Crystal & Symmetry & expt. & Functional & Result \\
\hline
TiTcO$_4$ (titanium technetium oxide) & P2$_1$/c, #14 & - & r2SCAN meta-GGA & G 102 GPa; modulus of elasticity 268 GPa \\
Cr$_2$UO$_6$ (chromium uranium oxide) & P$\bar{3}$1m, #162 & Cr2UO6 (phase not stated): density = 7.31 g/cm³ (calculated from X-ray cell, powder X-ray diffraction) & r2SCAN+U & G 88.9 GPa; modulus of elasticity 235 GPa; Poisson's ratio 0.32; ρ 7.25 g cm⁻³; inverse volume compressibility 219 GPa; universal elastic anisotropy (A$_U$) 0.28 \\
Ba$_2$GeO$_2$Te$_2$ & P2$_1$/m, #11 & - & r2SCAN+rVV10 & G 22.9 GPa; modulus of elasticity 57.7 GPa; Poisson's ratio 0.26; ρ 5.80 g cm⁻³; inverse volume compressibility 40.2 GPa; universal elastic anisotropy (A$_U$) 0.34 \\
BaBe$_{13}$ intermetallic & Fm$\bar{3}$c, #226 & - & r2SCAN meta-GGA & G 99.2 GPa; modulus of elasticity 217 GPa; Poisson's ratio 0.09; ρ 2.82 g cm⁻³; inverse volume compressibility 89.0 GPa; universal elastic anisotropy (A$_U$) 0.00 \\